Simulation summary

crystal & system & theory & thermopower at 600 K for hole doping of 10²¹ cm⁻³ within the constant scattering time approximation [μV/K] & hole conductivity effective mass at p = 10²¹ cm⁻³ and 600 K [mₑ] & N$_v$*K* at 600 K for a hole density of 10²¹ cm⁻³ & p-type power factor maximised over carrier concentration at 600 K for a 10 fs scattering time [μW/(cm K²)] & best-axis power factor S²σ at optimal hole doping at 600 K for a relaxation time of 10 fs [μW/(cm K²)] & p-type PF_best/PF_worst at 600 K and the optimal doping for the best axis \\
\hline
delafossite-type CuNbN$_2$ & temperature: 600, bands: hse06, doping: 21 & Boltzmann transport at a constant relaxation time (r²SCAN's bands fitted to HSE06's, with spin-orbit coupling) & 142 & 0.64 & 9.3 & 88.5 & 104.8 & 1.3 \\